First-principles data

| formula | theory | specific heat (300 K) [kJ/(kg K)] |
|---|---|---|
| orthorhombic CdP2 | DFT (r2SCAN) | 0.379 |